First-principles data

## Sr2NiZn2As3 (strontium nickel zinc arsenide) (P6_3/mmc)
DFT (r2SCAN) results
ħω_p: 2.40 eV
Fermi-surface rms average of vF: 3.83 ×10⁵ m/s
ρλ: 39.8 ×10⁻¹⁶ Ω m²
minimum unscreened plasma frequency: 0.17 eV
maximum plasma energy ħω_p: 2.94 eV
best-axis ρλ: 26.6 ×10⁻¹⁶ Ω m²